DFT results

Ni2CaF6 (space group #162) / r2SCAN+U shifted to the HSE06 gap / static index of refraction (electronic only) 1.49 / clamped-ion dielectric permittivity ε(∞) 2.23 / refractive index at 589 nm 1.50 / birefringence Δn at long wavelengths 0.015 / 589 nm birefringence 0.015 / Abbe number (ν_d) 80
Ge3Te2Se (space group P-3m1) / r2SCAN+rVV10 / DOS at E_F with SOC 0.002 per eV per atom
SnSi7 (space group #146) / r²SCAN (remark: doubtful: differences from other cells or methods may come from unequal k-meshes, smearings or other settings) / mean coefficient of linear thermal expansion at T = 300 K 3.648 ppm/°C / average Grüneisen parameter at 300 K 0.502
Bi6O7Cl3F (space group #62) / r²SCAN / formation enthalpy -1.5 eV atom⁻¹
PaSe4Br6 (space group #2) / r2SCAN+rVV10 shifted to the HSE06 gap / direct absorption coefficient at 589 nm 1.1 per μm
KNa4H5 (space group #166) / r²SCAN (remark: doubtful) / conduction-band effective mass 0.57 m₀
Pm2LaCs3S6 (space group #12) / r2SCAN+rVV10 / conduction-band effective mass 0.53 m₀
La2Pd4Ge3Bi (space group P-4m2) / r²SCAN / per-atom electron population of the occupied Ge(4s) states 1.5 / occupied Ge 4s band center relative to the Fermi level -8.69 eV / per-atom electron population of the occupied Ge(4p) states 2.8 / occupied Ge 4p band center relative to the Fermi level -3.03 eV / per-atom electron population of the occupied Bi(6s) states 1.7 / occupied Bi 6s band center relative to the Fermi level -11.40 eV
413 MAX phase AlTi4N3, biaxially strained by +2% in the (10-10) plane / HSE06 / calculated energy band gap 0.0 eV [expt.: unstrained AlTi4N3 (P63/mmc): band gap = 0 eV (a metal, no gap)]
TaNb4C5 (space group Immm) / r²SCAN / mean Bader effective charge Q_B of Ta 2.02 e / mean Bader effective charge Q_B of Nb 1.84 e / mean Bader effective charge Q_B of C -1.88 e
C16H14Cl2CuN4S2 (space group #14) / r2SCAN+rVV10 / width of the fully spin-polarized energy window below the VBM 0.47 eV / absolute difference between majority- and minority-spin CBM energies 1.31 eV
CuCoCrO4 (space group P4122) / r2SCAN+U / Co quadrupolar coupling constant C_Q (absolute value) 5.25 MHz / highest pure quadrupole resonance frequency of cobalt 1.03 MHz / EFG tensor eigenvalue V_zz for Cr -1.30 ×10²¹ V/m² / EFG asymmetry (Cr) 0.05 / Cr quadrupolar coupling constant C_Q (absolute value) 4.70 MHz / highest pure quadrupole resonance frequency of chromium 2.35 MHz
C5H11IN2OS (space group P-1) / r2SCAN+rVV10 / stiffness coefficient c45 -0.7 GPa / stiffness coefficient c46 2.0 GPa / stiffness coefficient c56 0.6 GPa
MgGeP2(001) [I-42d] deposited on ZnSe(100) [F-43m] / HSE06 (remark: not checked against measurements) / hole barrier from MgGeP2 into ZnSe -0.04 eV / electron barrier from ZnSe into MgGeP2 -0.31 eV
double perovskite strontium yttrium tantalate, Ni substitutional on Ta / r2SCAN with HSE06 band edges (remark: further charges may be stable) / number of unpaired electrons per defect of charge +2 1 / number of unpaired electrons per defect of charge 0 1 / number of unpaired electrons per defect of charge -1 0.00 / number of unpaired electrons per defect of charge -2 1 / number of unpaired electrons per defect of charge -3 2
magnesium pyroarsenate (Mg2As2O7) (space group #12), constrained to the Mg2Ta2O7 lattice / TPSS / calculated energy band gap 2.7 eV
Ti5NbFe4 (space group P4/mmm) / r²SCAN / average Bader volume per Ti atom 9.9 Å3 / average Bader volume per Nb atom 21.1 Å3 / average Bader volume per Fe atom 16.4 Å3
orthorhombic lanthanum vanadite / r²SCAN / modulus of rigidity (G) 87 GPa / modulus of elasticity in tension 223 GPa
CdMgRb2F6 (space group #225), biaxially strained by -1% in the (001) plane / PBEsol+D3 / conduction-band effective mass 0.49 m₀
Zn6Nd2Ge3 (space group #189), (11-21) surface plane / r²SCAN / specific surface energy 1.0 J/m²
testibiopalladite (PdSbTe) / r²SCAN / formation enthalpy -0.4 eV atom⁻¹
Co2VNb (space group #123) / r²SCAN / interband ε_2 at 3 eV 29 / interband ε_2 at 5 eV 11
V5Mn3 (space group P4/mmm) / r²SCAN / interband ε_2 at 0.5 eV 65 / interband ε_2 at 0.75 eV 53 / interband ε_2 at 1 eV 50 / interband ε_2 at 1.25 eV 33 / interband ε_2 at 1.5 eV 32 / interband ε_2 at 2 eV 26
cubic lutetium oxide, O monovacancy / DD-RSH-CAM / E(+2/+1) - E_VBM 3.79 eV / E_CBM - E(+2/+1) 3.04 eV / E(+1/0) - E_VBM 4.93 eV / E_CBM - E(+1/0) 1.90 eV / E(0/−1) - E_VBM 6.51 eV / E_CBM - E(0/−1) 0.32 eV
rhombohedral germanium selenide, wavelength: 1800, thickness: 2500, diameter: 30, bias: 5, gap: HSE06, bands: semilocal / a photodiode's simulation (drift-diffusion, with HSE06's gap and AMSET on r2SCAN's bands) / photodetector bandwidth 6.19 GHz / quantum efficiency at a wavelength of 1800 nm 73 % / bandwidth-efficiency product 4.49 GHz / saturation current density J_sat 2912.4 A/cm²
Au3Ca2Sr2 (space group #166) / r²SCAN / density of states at the Fermi energy 0.79 per eV per atom
Co2YP2 (space group #129) / r²SCAN / density of states at the Fermi energy 0.44 per eV per atom
La5Tl3 (space group I4/mcm) / r²SCAN / magnetic moment 0.1 Bohr magnetons per atom
V6Mn5Co (space group Immm) / r2SCAN with spin–orbit coupling / orbital moment per Co atom (M ∥ a) 0.019 μB
NbHf3Ca24O32 (space group #123) / HSE06 / calculated energy band gap 1.8 eV
Co7Nb2 (space group #12), biaxially strained by -1.6% in the (100) plane / GGA-PBEsol (remark: doubtful) / energy difference ΔE with respect to the unstrained lattice 4.826 meV per atom
WFe3Li2O8 (space group #5) / r2SCAN+U / formation enthalpy -1.9 eV atom⁻¹